Simulation summary

Calculations on CSi4 (Cm) with SevenNet-0 (machine-learned potential) yield a unit cell volume of 308.9 Å³ and a number of atoms in the cell of 20.
With r²SCAN, we obtain for MnFeOs3 (Cmcm) a unit cell volume of 265.4 Å³, a number of atoms in the cell of 20 and a volume per atom of 13.27 Å³.